We ran r2SCAN meta-GGA on Nb₅Te₄ (space group I4/m) and found that its nearest-neighbour Nb–Te distance is 2.79 Å and its minimum Nb–Nb interatomic distance is 2.95 Å.

We ran r2SCAN meta-GGA on WRh₈ (space group I4/mmm) and found that its minimum Rh–Rh interatomic distance is 2.63 Å and its nearest-neighbour W–Rh distance is 2.66 Å.

When Al₂HfO₅ (space group Cmcm) is calculated with r2SCAN meta-GGA, the nearest-neighbour Al–O distance is 1.81 Å and the nearest-neighbour Hf–O distance is 1.99 Å.

We ran r2SCAN meta-GGA on Fe₈Si₂B₃ (space group Pmmn) and found that its minimum B–B interatomic distance is 1.77 Å, its nearest-neighbour Fe–B distance is 2.08 Å and its nearest-neighbour Fe–Si distance is 2.34 Å.

We ran r2SCAN meta-GGA on CaBiSc₂O₆ (space group R3) and found that its nearest-neighbour Sc–O distance is 2.06 Å, its nearest-neighbour Bi–O distance is 2.26 Å and its nearest-neighbour Ca–O distance is 2.32 Å.

When Ba₃Zn₃Ga₂ (space group Cmcm) is calculated with r2SCAN meta-GGA, the nearest-neighbour Zn–Ga distance is 2.59 Å and the nearest-neighbour Ba–Zn distance is 3.36 Å.

When Li₂Cu₂US₄ (space group C2/m) is calculated with r2SCAN meta-GGA, the nearest-neighbour Cu–S distance is 2.29 Å, the nearest-neighbour Li–S distance is 2.57 Å and the nearest-neighbour U–S distance is 2.70 Å.

When La4RhPS2 (space group P2/m) is calculated with r²SCAN+rVV10, the nearest-neighbour La–Rh distance is 2.87 Å, the nearest-neighbour La–P distance is 2.94 Å and the nearest-neighbour La–S distance is 2.98 Å.

When C₁₈H₁₄Cl₄CuN₄O₁₀ (space group P-1) is calculated with r²SCAN+rVV10, the nearest-neighbour O–H distance is 0.98 Å, the nearest-neighbour N–H distance is 1.03 Å, the nearest-neighbour C–H distance is 1.08 Å, the nearest-neighbour C–O distance is 1.24 Å, the minimum C–C interatomic distance is 1.36 Å and the nearest-neighbour C–Cl distance is 1.73 Å.

When Hf₂ZrPt₉ (space group P4/mmm) is calculated with r2SCAN meta-GGA, the nearest-neighbour Hf–Pt distance is 2.83 Å, the minimum Pt–Pt interatomic distance is 2.83 Å and the nearest-neighbour Zr–Pt distance is 2.84 Å.

We ran r²SCAN+rVV10 on C₁₁H₈Cl₄N₃ORe (space group P-1) and found that its nearest-neighbour Re–Cl distance is 2.32 Å.

We ran r2SCAN meta-GGA on Hf₅ZrN₅ (space group C2/m) and found that its nearest-neighbour Hf–N distance is 2.20 Å and its nearest-neighbour Zr–N distance is 2.27 Å.

When Cs2PuI2Cl4 (space group C2/m) is calculated with r²SCAN+U, the nearest-neighbour Pu–Cl distance is 2.60 Å, the nearest-neighbour Pu–I distance is 3.01 Å and the nearest-neighbour Cs–Cl distance is 3.67 Å.

When Ag₂InBi₂ (space group P2₁/m) is calculated with r²SCAN+rVV10, the nearest-neighbour Ag–In distance is 2.86 Å and the nearest-neighbour Ag–Bi distance is 2.96 Å.

When MgRh₂ZnGa₂ (space group P-3m1) is calculated with r2SCAN meta-GGA, the nearest-neighbour Rh–Ga distance is 2.54 Å and the nearest-neighbour Mg–Zn distance is 2.67 Å.

We ran r²SCAN+rVV10 on C2H2N8O3Pb (space group C2/c) and found that its nearest-neighbour O–H distance is 0.98 Å, its nearest-neighbour O–N distance is 1.30 Å, its minimum N–N interatomic distance is 1.31 Å, its nearest-neighbour C–N distance is 1.33 Å and its nearest-neighbour Pb–O distance is 2.46 Å.

We ran r2SCAN meta-GGA on NiSc₆S₄ (space group Cmcm) and found that its nearest-neighbour Sc–S distance is 2.56 Å and its nearest-neighbour Ni–Sc distance is 2.59 Å.

We ran r²SCAN+rVV10 on NaCuTe₂Se₄ (space group I-42m) and found that its nearest-neighbour Cu–Se distance is 2.40 Å, its nearest-neighbour Te–Se distance is 2.73 Å and its nearest-neighbour Na–Se distance is 3.07 Å.

When Cr2FePt9 (space group P4/mmm) is calculated with r2SCAN meta-GGA, the nearest-neighbour Cr–Pt distance is 2.73 Å, the nearest-neighbour Fe–Pt distance is 2.74 Å and the minimum Pt–Pt interatomic distance is 2.74 Å.

When clathrate-I Na₄Si₂₃ is calculated with r2SCAN meta-GGA, the minimum Si–Si interatomic distance is 2.32 Å and the nearest-neighbour Na–Si distance is 3.25 Å.

When Na4LiCl5 (space group C2/m) is calculated with r2SCAN meta-GGA, the nearest-neighbour Li–Cl distance is 2.67 Å and the nearest-neighbour Na–Cl distance is 2.76 Å.

When Cu3Au12In (space group P4/mmm) is calculated with r2SCAN meta-GGA, the minimum Au–Au interatomic distance is 2.82 Å, the nearest-neighbour Cu–Au distance is 2.82 Å and the nearest-neighbour Au–In distance is 2.88 Å.

When Ta₃Nb₂Au (space group P4/mmm) is calculated with r2SCAN meta-GGA, the nearest-neighbour Ta–Nb distance is 2.81 Å and the nearest-neighbour Ta–Au distance is 2.88 Å.

When RbCr₂Se₄ (space group C2/m) is calculated with r²SCAN+rVV10, the nearest-neighbour Cr–Se distance is 2.51 Å and the nearest-neighbour Rb–Se distance is 3.39 Å.